r2SCAN+rVV10 predicts that Cs2MgU2Te6 in C2/m has a charge-current spin polarization P_j of 100 %. r2SCAN predicts that CrPuS3 in Pnma has a charge-current spin polarization P_j of 100 %.